Within optB86b-vdW, Ca2Au2PSb (space group P3m1, No. 156) (under 4 GPa pressure) is found to have a V/N of 21.2 Å^3/atom.

Sc8C3NS3 (space group R-3m) was studied in r2SCAN, where its average Bader charge of Sc equals 1.68 e, its average Bader charge of C equals -2.24 e, its average Bader charge of N equals -1.91 e and its average Bader charge of S equals -1.49 e.

Within r²SCAN+rVV10, P-3m1 TiS2(0001) on Fm-3m K2SnCl6(111) is found to have a W_sep of 0.254 J/m2, a d_min (film–substrate) of 3.53 Å and an interfacial dipole shift of -0.000236 eV.

Ni2Al5 (space group P6_3/mmc, No. 194) was studied in r2SCAN, where its shortest Ni–Al bond length equals 2.35 Å.

Within r2SCAN, Y2RuO6 (space group P2_1/c, No. 14) is found to have a bulk elastic modulus of 84 GPa.

Within r²SCAN+rVV10 and r²SCAN, InSbS3 (space group Pnma) is found to have a centre of the most intense infrared absorption band of 144 cm⁻¹, an intensity of the strongest infrared line of 705 km/mol, a total infrared intensity of 2711 km/mol and a highest polar LO phonon frequency of 324 cm⁻¹.

Cs2MnSe3 (space group Cmcm, No. 63) was studied in r²SCAN+rVV10, where its saturation magnetisation μ_0M_s equals 0.18 T and its spin polarization ratio at the Fermi level equals 100 %.

Within r²SCAN + spin-orbit coupling, Mn2VSe4 (space group C2/m, No. 12) is found to have a V orbital magnetic moment (spin quantization axis along b) of -0.042 μ_B.

Within r2SCAN, Sc2RuAu (space group P4/mmm, No. 123) is found to have a magnitude of the Ru quadrupole coupling constant of 86.4 MHz and a highest ν_NQR(Ru) of 25.9 MHz.

YGe2 (space group P6/mmm) (on the lattice of YSi2) was studied in r2SCAN, where its average DOS within approximately ±0.2 eV of the Fermi level equals 0.526 states/eV per atom and its ⟨vF⟩ equals 7.582 10⁵ m/s.

Au2CdGeS4 (space group Pmn2_1, No. 31) (ε_biax = +1.6% in the (100) plane, all other strains zero) was studied in r2SCAN, where its energy relative to the unstrained structure equals 1.733 meV per atom and its average in-plane stress (tensile positive) equals 0.810 GPa.

calcium tellurate (space group Pbcn, No. 60) was studied in r2SCAN, where its bulk modulus divided by modulus of rigidity equals 2.14, its speed of longitudinal sound waves equals 5.76 km s⁻¹, its shear wave velocity equals 3.09 km s⁻¹, its mean acoustic wave velocity equals 3.45 km s⁻¹, its Debye temperature TD equals 428 K and its κ_min equals 1.2 W m⁻¹ K⁻¹.